Simulation summary

Mn3Fe5 (space group Cmmm)
functional: r2SCAN
energy above hull: 83 meV/atom
cohesive energy: 4.04 eV/atom
states at Fermi level: 0.63 per eV per atom
unenhanced Sommerfeld coefficient: 12.00 mJ/(mol K²)
density: 7.47 g/cm³

calcium nickel copper antimonide Ca2Ni3CuSb4 (space group P-4m2)
functional: r2SCAN
energy above hull: 45 meV/atom
cohesive energy: 3.74 eV/atom
states at Fermi level: 0.42 per eV per atom
unenhanced Sommerfeld coefficient: 9.8 mJ/(mol K²)
density: 6.68 g/cm³
formation energy with spin-orbit coupling: -0.516 eV/atom

intermetallic YCo (space group Cmcm), -3% uniaxial strain parallel to [100]
functional: PBEsol+DMFT
electronic heat capacity coefficient γ: 5.500 mJ/(mol K²)

SrY2AgAu2In3 (space group Amm2)
functional: r2SCAN
energy above hull: 34 meV/atom
cohesive energy: 3.69 eV/atom
states at Fermi level: 0.40 per eV per atom
unenhanced Sommerfeld coefficient: 8.46 mJ/(mol K²)
density: 8.60 g/cm³
formation energy with spin-orbit coupling: -0.712 eV/atom

intermetallic Sc2NbZn (space group P4/mmm), -2.4% (100) biaxial strain
functional: PBEsol+DMFT
electronic heat capacity coefficient γ: 9.632 mJ/(mol K²)

Cu3NpBr8 (space group R-3m)
functional: r2SCAN+rVV10
energy above hull: 52 meV/atom
cohesive energy: 3.31 eV/atom
states at Fermi level: 0.66 per eV per atom
unenhanced Sommerfeld coefficient: 18.6 mJ/(mol K²)
density: 5.63 g/cm³
formation energy with spin-orbit coupling: -0.871 eV/atom

amorphous (SnO2)0.76(ZnO)0.13(GeO2)0.11
functional: r2SCAN+rVV10
remark: a learned potential made the glass
vibrational entropy at 300 K: 2.37 k_B per atom
zero-point energy: 69.1 meV/atom

gadolinium disilicide (GdSi2) (space group P6/mmm)
functional: r2SCAN
energy above hull: 46 meV/atom
cohesive energy: 5.03 eV/atom
states at Fermi level: 0.34 per eV per atom
unenhanced Sommerfeld coefficient: 2.37 mJ/(mol K²)
density: 6.12 g/cm³
measured: GdSi2 (phase not stated): density = 6.4 g/cm³

intermetallic Pt2CuAu (space group C2/m)
functional: r2SCAN
energy above hull: 30 meV/atom
cohesive energy: 4.76 eV/atom
states at Fermi level: 0.44 per eV per atom
unenhanced Sommerfeld coefficient: 4.16 mJ/(mol K²)
density: 18.04 g/cm³
formation energy with spin-orbit coupling: -0.086 eV/atom

Cr6N2AsP (space group I-42m)
functional: PBEsol+DMFT
electronic heat capacity coefficient γ: 37.80 mJ/(mol K²)

Ba3Bi (space group P21/m)
functional: r2SCAN+rVV10
energy above hull: 90 meV/atom
cohesive energy: 2.99 eV/atom
states at Fermi level: 0.32 per eV per atom
unenhanced Sommerfeld coefficient: 3.04 mJ/(mol K²)
density: 4.89 g/cm³
formation energy with spin-orbit coupling: -0.672 eV/atom

CsCoS2 (space group Immm)
functional: PBEsol+DMFT
electronic heat capacity coefficient γ: 21.760 mJ/(mol K²)

FeSnOS (space group P4/nmm)
functional: r2SCAN
energy above hull: 189 meV/atom
cohesive energy: 4.22 eV/atom
states at Fermi level: 0.24 per eV per atom
unenhanced Sommerfeld coefficient: 2.20 mJ/(mol K²)
density: 5.29 g/cm³
formation energy with spin-orbit coupling: -0.781 eV/atom

Y4CoRu (space group C2/c)
functional: r2SCAN
energy above hull: 72 meV/atom
cohesive energy: 4.75 eV/atom
states at Fermi level: 0.72 per eV per atom
unenhanced Sommerfeld coefficient: 10.20 mJ/(mol K²)
density: 5.78 g/cm³

MgBeSi2P4 (space group I-4)
functional: r2SCAN
mean linear thermal expansion coefficient at 300 K: 4.009 10⁻⁶/K
mean Grüneisen parameter at 300 K: 0.607
heat capacity at constant pressure at 300 K: 159.28 J/(mol K)
entropy at 298.15 K: 150.64 J/(mol K)

intermetallic BaAgZn2 (space group Cmcm)
functional: r2SCAN
energy above hull: 74 meV/atom
cohesive energy: 2.16 eV/atom
states at Fermi level: 0.50 per eV per atom
unenhanced Sommerfeld coefficient: 4.68 mJ/(mol K²)
density: 6.22 g/cm³

MnGa2SbO8 (space group Cmmm)
functional: PBEsol+DMFT
electronic heat capacity coefficient γ: 21.54 mJ/(mol K²)

AgAu2Zn5 (space group I4/mmm)
functional: r2SCAN
energy above hull: 56 meV/atom
cohesive energy: 2.25 eV/atom
states at Fermi level: 0.23 per eV per atom
unenhanced Sommerfeld coefficient: 4.24 mJ/(mol K²)
density: 11.26 g/cm³
formation energy with spin-orbit coupling: -0.119 eV/atom

yttrium nickel silicide YNiSi3 (space group Cmmm)
functional: r2SCAN
isochoric heat capacity (50 K): 17.0 J/(mol K)
isochoric heat capacity (100 K): 54.5 J/(mol K)
isochoric heat capacity (200 K): 94.0 J/(mol K)
isochoric heat capacity (298 K): 109.0 J/(mol K)
isochoric heat capacity (600 K): 120.5 J/(mol K)
isochoric heat capacity (1000 K): 123.0 J/(mol K)

LaFePdSi2 (space group I-4m2)
functional: r2SCAN
energy above hull: 49 meV/atom
cohesive energy: 5.13 eV/atom
states at Fermi level: 0.42 per eV per atom
unenhanced Sommerfeld coefficient: 5.00 mJ/(mol K²)
density: 6.66 g/cm³

intermetallic Sc4Co3Ir (space group Pmmm)
functional: r2SCAN
energy above hull: 12 meV/atom
cohesive energy: 5.19 eV/atom
states at Fermi level: 0.25 per eV per atom
unenhanced Sommerfeld coefficient: 4.72 mJ/(mol K²)
density: 7.20 g/cm³
formation energy with spin-orbit coupling: -0.513 eV/atom

chromium vanadate-III (CrVO4)
functional: a learned potential, quasi-harmonic to first order, at constant pressure, without any electrons' part, on a structure that the potential relaxed and DFT didn't
heat capacity at constant pressure at 300 K by a learned potential: 105.6 J/(mol K)

amorphous Ge27Si5Te21Se47
functional: r2SCAN+rVV10
remark: a learned potential made the glass
vibrational entropy at 300 K: 4.94 k_B per atom
zero-point energy: 28.0 meV/atom

intermetallic Y5Mg13Cu5 (space group Cmcm)
functional: r2SCAN
energy above hull: 0.0 meV/atom
cohesive energy: 2.87 eV/atom
states at Fermi level: 0.54 per eV per atom
unenhanced Sommerfeld coefficient: 29.4 mJ/(mol K²)
density: 3.57 g/cm³